Calculated properties

With r2SCAN, intrinsic part, bands filled at 300 K, we obtain for La3SbTe2 [Immm, orthorhombic] a spin Hall conductivity in r2SCAN with the spin along its own flow of 13 ħ/e S/cm and a spin Hall conductivity in r2SCAN of -49 ħ/e S/cm. With r2SCAN, we obtain for Al8Zr3Hf [P3m1, trigonal] (remark: metallic, and in good metals electrons carry most of the heat) a bulk over shear modulus of 1.23, a longitudinal sound speed of 6.96 km/s, a transverse sound speed of 4.35 km/s, a mean sound speed of 4.79 km/s, a Debye temperature of 550 K and a minimum lattice thermal conductivity of 1.3 W/(m K).